Within r2SCAN, In<sub>2</sub>MgSc<sub>3</sub> (C2/m, No. 12) (remark: the crystal is unstable) is found to have an energy liberated by reaction with solid Al of 0.68 eV per Al atom.